Calculations on the Li₂SeO₄·H₂O (001) surface (#4) (terminated by H over O) with r2SCAN yield a surface energy of 0.30 J/m².

Calculations on the (110) surface of Ni5O4(AsO4)2 (C2/m) (ending in O over O) with r2SCAN yield a surface energy of 1.01 J/m².